{"compound": "BaCd2Al", "space_group": "Cmcm", "method": "MACE-MPA-0 (machine-learned potential)", "remark": "without LO-TO splitting", "highest phonon wavenumber at q = 0 (without LO–TO splitting) [cm^-1]": 205}
{"compound": "SrMgAl", "space_group": "Imma", "method": "r2SCAN", "real permittivity ε′ at 633 nm": -8.9, "dielectric loss factor ε″ at 633 nm wavelength": 15}
{"compound": "C12H26Cl2N2O2", "space_group": "P-1, triclinic", "method": "HSE06", "calculated energy gap [eV]": 7.08}
{"compound": "Sc2SeTe2", "space_group": "R3m, rhombohedral", "system": "(0001) in-plane biaxial strain of +2.4%", "method": "HSE06", "calculated Eg^dir [eV]": 1.829}
{"compound": "BZBP", "space_group": "Pmn21, orthorhombic", "method": "r2SCAN", "P 3p orbital occupancy per atom": 1.1, "occupied P 3p band center relative to the valence band maximum [eV]": -4.57, "O 2p orbital occupancy per atom": 5.1, "occupied O 2p band center relative to the valence band maximum [eV]": -2.74}
{"compound": "Rb2Sn2Te3", "space_group": "C2/c, monoclinic", "system": "119Sn Mössbauer resonance", "method": "r²SCAN+rVV10", "Sn isomer shift δ (vs. CaSnO3 or SnO2) [mm/s]": 3.24, "Mössbauer quadrupole splitting of tin [mm/s]": 0.95, "electric field gradient Vzz at Sn [×10²¹ V/m²]": -11.4, "(Vxx − Vyy)/Vzz at the Sn site": 0.28}
{"compound": "Sr2ZnHfSe5", "space_group": "Cmc21, orthorhombic", "method": "r²SCAN+rVV10", "effective hole mass along the crystallographic c axis [m₀]": 0.59, "a-axis hole effective mass [m₀]": 0.85, "hole effective mass along b [m₀]": 1.2}
{"compound": "TaWMo2N4", "space_group": "P-3m1, trigonal", "system": "under 6 GPa pressure", "method": "vdW-DF2", "D(E) averaged from about 0.2 eV below to about 0.2 eV above EF [states/eV per atom]": 0.336}
{"compound": "tetragonal InGaP2(001) [zincblende (100)] deposited on tetragonal Cu2WS4(001)", "method": "r²SCAN+rVV10", "interfacial work of separation [J/m2]": 0.48, "shortest nearest-neighbor distance across the interface [Å]": 2.82, "interface dipole barrier [eV]": -0.01}
{"compound": "HfRuPdGa", "space_group": "I-4m2, tetragonal", "method": "rSCAN", "volume [Å³/atom]": 15.5}
{"compound": "NbCrB4", "space_group": "Immm, orthorhombic", "method": "r2SCAN", "CIE L*": 79, "colour parameter a*": 2, "b* coordinate in CIELAB colour space": 6, "chroma C*": 6}
{"compound": "In4S2Te3Se", "space_group": "P1, triclinic", "method": "SevenNet-0 (machine-learned potential)", "minimum optical phonon frequency ω_min at the Γ point (imaginary modes negative) [cm^-1]": 33.54}
{"compound": "aluminium nitride", "system": "defect pair of Ca replacing Al and Sc replacing Al", "method": "PBE0", "binding energy Eb (Ca_Al[+] + Sc_Al[0] → (Ca_Al-Sc_Al)[+], > 0 is attractive) [eV]": -0.02, "binding energy Eb (Ca_Al[0] + Sc_Al[0] → (Ca_Al-Sc_Al)[0], > 0 is attractive) [eV]": -0.02, "binding energy Eb (Ca_Al[−] + Sc_Al[0] → (Ca_Al-Sc_Al)[−], > 0 is attractive) [eV]": 0.00}
{"compound": "MgAgAuIn", "space_group": "F-43m, cubic", "method": "r2SCAN", "remark": "metallic, and in good metals electrons carry most of the heat", "Pugh ratio (K/G)": 4.29, "compressional wave velocity [km s⁻¹]": 3.47, "transverse speed of sound [km s⁻¹]": 1.46, "vm [km s⁻¹]": 1.66, "ΘD [K]": 186, "minimum phonon thermal conductivity [W/(m·K)]": 0.51}
{"compound": "bcc Mo(111) deposited on monoclinic PbTi3O7(001)", "method": "r²SCAN+rVV10", "remark": "this method failed a lab check: work of separation", "interfacial work of separation [J/m2]": 2.05}
{"compound": "amorphous Hf70Mg30 oxynitride with 31% N", "method": "r²SCAN with HSE06's shift", "remark": "a learned potential made the glass", "calculated Tauc band gap [eV]": 3.856, "refractive index (633 nm)": 2.203}
{"compound": "Zn4B6O12Te", "space_group": "I-43m, cubic", "system": "hole-type charge carriers", "method": "r²SCAN with spin–orbit coupling", "maximum S²σ/τ at 300 K [×10¹⁰ W/(m K² s)]": 18, "maximum S²σ/τ at 600 K [×10¹⁰ W/(m K² s)]": 18, "maximum S²σ/τ at 900 K [×10¹⁰ W/(m K² s)]": 15}
{"compound": "iron monoantimonide", "space_group": "Pmma, orthorhombic", "method": "r²SCAN+rVV10", "formation energy [eV atom⁻¹]": 0.10, "measured": "FeSb (P63/mmc): formation enthalpy = -10 kJ/mol"}
{"compound": "Cd2SnSiAs4", "space_group": "I-42m, tetragonal", "method": "r²SCAN+rVV10", "imaginary part of the dielectric constant due to interband transitions at 3 eV": 8.9, "imaginary part of the dielectric constant due to interband transitions at 5 eV": 11}
{"compound": "BaRhF5", "space_group": "P212121, orthorhombic", "method": "r2SCAN", "√⟨u²⟩ per Cartesian component for Ba at 0 K [Å]": 0.039, "√⟨u²⟩ per Cartesian component for Rh at 0 K [Å]": 0.034, "√⟨u²⟩ per Cartesian component for F at 0 K [Å]": 0.064}
{"compound": "Cs2LiCaCl5", "space_group": "Cmc21, orthorhombic", "method": "r²SCAN+rVV10", "electron density-of-states effective mass [m₀]": 1.7, "NC (300 K) [cm⁻³]": 5.5e+19, "energy offset of the second conduction band from the first [eV]": 0.06, "effective mass (holes) [m₀]": 8.1, "density of states effective mass of holes [m₀]": 8.4, "effective density of states in the valence band at 300 K [cm⁻³]": 6.1e+20}
{"compound": "InTa2Te4", "space_group": "Imm2, orthorhombic", "method": "r²SCAN+rVV10", "density of states at the Fermi energy including spin-orbit interaction [per eV per atom]": 0.51}
{"compound": "Cs2Cu2Cd2Se3S", "space_group": "Cm, monoclinic", "method": "PBEsol", "⟨ε∞⟩": 5.611, "orientationally averaged refractive index in the long-wavelength limit": 2.369}
{"compound": "LaHf2Zn3In6", "space_group": "C2/m, monoclinic", "method": "AM05", "volume [Å³/atom]": 20.7}
{"compound": "Ta5AuS", "space_group": "F-43m", "method": "r2SCAN", "shear modulus μ [GPa]": 81.8, "Young's modulus of elasticity [GPa]": 216, "Poisson ratio": 0.32, "D_calc [g/cm^3]": 15.2, "bulk modulus under hydrostatic loading [GPa]": 199, "universal anisotropy index (5G_V/GR + KV/KR − 6)": 0.04}
{"compound": "Ca2Ir3As4", "space_group": "P4mm, tetragonal", "system": "+1.5% uniaxial strain parallel to [001]", "method": "PBEsol", "remark": "doubtful", "D(E) averaged from about 0.2 eV below to about 0.2 eV above EF [states/eV per atom]": 0.413}
{"compound": "Pb3SnZn2Te6", "space_group": "P3m1, trigonal", "method": "OFR2", "remark": "doubtful: it includes the strain energy of another functional's geometry", "formation energy [eV atom⁻¹]": -0.31}
{"compound": "Pd3PtAg3", "space_group": "R-3, rhombohedral", "method": "r2SCAN", "formation energy [eV atom⁻¹]": -0.04}
{"compound": "MgAg6Zn5", "space_group": "Cmmm, orthorhombic", "method": "r2SCAN", "wavelength of the reflectance dip [nm]": 530, "reflectivity at the dip [%]": 55}
{"compound": "La5Nb2O12", "space_group": "C2/m, monoclinic", "system": "La_i diffusion, ion charge: 3, path: the easiest", "method": "HSE06 on a learned potential's paths", "E_mig [eV]": 1.93}
{"compound": "rhombohedral Ca3SiO5", "space_group": "R3m", "system": "electrons", "method": "r²SCAN with spin–orbit coupling", "maximum S²σ/τ at 300 K [×10¹⁰ W/(m K² s)]": 2.9, "maximum S²σ/τ at 600 K [×10¹⁰ W/(m K² s)]": 7.9, "maximum S²σ/τ at 900 K [×10¹⁰ W/(m K² s)]": 14}
{"compound": "Pb2Cd2ZnSe5", "space_group": "Cm, monoclinic", "method": "HSE06", "formation energy [eV atom⁻¹]": -0.62}